At the r2SCAN+rVV10 level, H8O8P2 [#56] shows a nearest-neighbour bond length d(H–O) of 1.01 Å and a nearest-neighbour bond length d(P–O) of 1.52 Å. At the r2SCAN+U level, Ni3LiNa2O6 [#2] shows a computed smallest valence-to-conduction band separation at the same k-point of 0.77 eV. At the r2SCAN+U + spin-orbit coupling level, electron transport in O1-nickel dioxide (remark: The undoped crystal's own electrons and holes change the coefficient by 10 μV/K or more up to 10¹⁸ per cm³ at 900 K, and the second set's often at heavier doping and lower temperature too. Those values hang on the gap, and on giving electrons and holes the same relaxation time. HSE06 gives these bands a gap of 2.48 eV) shows a maximum PF/τ at 300 K of 24 ×10¹⁰ W/(m K² s), a maximum PF/τ at 600 K of 63 ×10¹⁰ W/(m K² s) and a maximum PF/τ at 900 K of 98 ×10¹⁰ W/(m K² s). According to DFT-r2SCAN, filled Re3B-type V3PN has a stiffness coefficient c11 of 384 GPa, a stiffness coefficient c12 of 181 GPa, a stiffness coefficient c13 of 171 GPa, a stiffness coefficient c22 of 312 GPa, a stiffness coefficient c23 of 184 GPa and a stiffness coefficient c33 of 500 GPa. At the DFT-PBEsol level, Ga3AlMg4Ba4 [#107] (under uniaxial strain of -1.5% in the [110] direction) shows a total energy per atom referenced to zero strain of 0.363 meV atom⁻¹ and a σ (uniaxial, tension positive) of -0.278 GPa. At the r2SCAN+U level, SrCo(SeO4)2 [R-3] shows an average net Bader charge per Sr atom of 1.72 e, an average net Bader charge per Co atom of 1.51 e, an average net Bader charge per Se atom of 2.93 e and an average net Bader charge per O atom of -1.14 e. According to isotropic Eliashberg theory in r2SCAN, Ga3RhSc [#62] (spin-orbit: if heavy) has an isotropic Eliashberg Tc of 0.8 K. At the r2SCAN+U level, VLa3O6 [#36] shows an effective mass of electrons along the crystallographic a axis of 1.7 m_0, an electron effective mass along b of 2.3 m_0 and an electron effective mass along c of 4.2 m_0. At the DFT-r2SCAN level, Ni3CaB2 [#191] (remark: metallic, and in good metals electrons carry most of the heat) shows a K/μ of 2.03, a longitudinal speed of sound of 7.04 km/s, a S-wave velocity VS of 3.84 km/s, an average speed of sound of 4.28 km/s, a θD of 575 K and a minimum phonon thermal conductivity of 1.7 W/(m·K). According to r2SCAN+rVV10, ordered In1.5Ga0.5Bi [#26] has a CIE 1976 lightness of 89, a CIELAB a* (+ red, − green) of 1, a CIE 1976 b* coordinate of 0.00 and a C*ab of 1. According to DFT-r2SCAN, SnAgPd [#129] has a reflectivity (450 nm) of 55 %, a reflectivity (550 nm) of 53 %, a reflectivity (633 nm) of 63 % and a reflectivity (650 nm) of 66 %. At the DFT-r2SCAN level, In4Cu2La [#62] shows a Drude plasma energy ħΩ_p of 3.50 eV, a Fermi-surface rms average of vF of 5.69 ×10⁵ m/s, a product of resistivity and mean free path of 24.6 ×10⁻¹⁶ Ω m², a minimum plasma energy ħω_p of 2.73 eV, an ωp,max of 4.17 eV and a resistivity × MFP along the best axis of 18.0 ×10⁻¹⁶ Ω m². At the DFT-r2SCAN level, NiMo2VP4 [#164] shows a shear modulus of 122 GPa, a modulus of elasticity of 298 GPa, a Poisson's ratio of 0.22, a ρ of 6.42 g/cc, a bulk modulus −V(∂P/∂V) of 172 GPa and a universal anisotropy of 0.54. According to HSEsol, IrBaSiO6 [#149] (shear strain of +6.75% between the [0001] and [11-20] directions) has a maximum site-projected spin moment of 1.565 μB. According to r2SCAN+rVV10, VC10N2H8F3 [#23] has a main component Vzz of the EFG tensor at N of -6.83 ×10²¹ V/m², a η of the EFG at N of 0.18, a N quadrupolar coupling constant CQ (absolute value) of 3.37 MHz, a highest N NQR frequency of 2.68 MHz, a main component Vzz of the EFG tensor at V of 10.3 ×10²¹ V/m² and a η of the EFG at V of 0.94. According to r2SCAN+rVV10, Li5Ta24Se49 [P3m1] (remark: the magnetic order is undecided) has a magnetic moment per atom of 0.1 Bohr magnetons per atom. At the DFT-r2SCAN level, Pd2Pt5Ga [Pbam] shows a η of the EFG at Pd of 0.96, a Pd quadrupolar coupling constant CQ (absolute value) of 38.9 MHz, a highest Pd NQR frequency of 10.4 MHz, a main component Vzz of the EFG tensor at Ga of -2.67 ×10²¹ V/m² and a η of the EFG at Ga of 0.59. According to r2SCAN+rVV10, CuLaPBr [#166] has an effective mass of electrons of 0.84 m_0. At the r2SCAN+U level, perovskite praseodymium chromite shows a highest phonon frequency ω_max of 727 1/cm, a mean phonon frequency of 350 1/cm, an equivalent Debye temperature for the first phonon frequency moment of 672 K, a widest phononic band gap of 94 1/cm, a zero-point energy correction of 65.2 meV atom⁻¹ and a specific heat at constant volume at 298 K of 0.400 J g⁻¹ K⁻¹. According to DFT-r2SCAN, W3Ta [#166] has an absorption cross section per particle volume (C_abs/V) for a small sphere immersed in water, 400 to 700 nm of 12 μm²/μm³ and an absorption cross section per particle volume (C_abs/V) for a small sphere immersed in water, 700 to 1350 nm of 4.3 μm²/μm³. According to DFT-r2SCAN, Fe12SiB5 [#71] has a DOS at the Fermi level of 0.60 per eV per atom. According to WC, L12 Pd3Ti (biaxial ε∥ = -2%, (001) plane) has a frequency of the lowest Γ-point optical mode (negative values denote imaginary frequencies) of 138.6 1/cm. At the DFT-r2SCAN level, Cr8Mn3CuSe16 [#160] shows a B0 of 76 GPa. At the DFT-r2SCAN level, V7S8 [#152] shows a V/N of 16 Å^3/atom. According to DFT-PBEsol, RhTi2N [#166] has a B0 of 229 GPa. At the r2SCAN shifted to the HSE06 gap level, Ca(BF4)2 [C2/c] shows a RI at 589 nm (along b) of 1.29, a na(589 nm) of 1.30 and an index of refraction at 589 nm for light polarized perpendicular to the ab-plane of 1.30. In experiments on Ca(BF4)2 (Pbca), the refractive index is 1.36 (single crystal, at 589 nm, middle principal value). At the DFT-r2SCAN level, AuAgCaBa [#38] shows a stiffness coefficient c44 of 16.0 GPa, a stiffness coefficient c55 of 17.3 GPa and a stiffness coefficient c66 of 18.2 GPa. At the DFT-r2SCAN level, Tl3BiF6 [C2/m] shows a formation energy relative to the convex hull of 49 meV atom⁻¹, an atomization energy per atom of 3.52 eV per atom, a ρ of 7.31 g/cc and a formation energy E_f calculated with spin–orbit coupling (SOC) of -2.025 eV per atom. At the DFT-r2SCAN level, neutral V(Cu) in Cu4SiP8 [#88] (Cu-rich) shows a formation energy before relaxation of 1.23 eV. At the DFT (LDA) level, Rh6Cu3SnSi2 [Immm] (remark: doubtful: it includes the strain energy of another functional's geometry) shows a mixing enthalpy with respect to Fm-3m Rh2CuSi and Fm-3m Rh2CuSn of 9.631 meV atom⁻¹. At the DFT-r2SCAN level, Zn4IrNi15 [#123] shows a Fermi-level DOS projected onto Ni 3d orbitals (per eV per Ni atom) of 0.72, a Fermi-level DOS projected onto Ir 5d orbitals (per eV per Ir atom) of 0.88 and a Fermi-level DOS projected onto Zn 3d orbitals (per eV per Zn atom) of 0.018. According to DFT-HSE06, CaC2N2Se2 [#15] (ε = +3.6% along [010], all other strain components zero) (remark: without LO-TO splitting) has a highest Γ-point phonon frequency of 2115 1/cm.